Calculated properties

With PET-MAD-S 1.6 (machine-learned potential), we obtain for a Nb2Mo3(110) slab [I4/mmm] (9.0 Å film) a surface energy of 2.66 J/m2.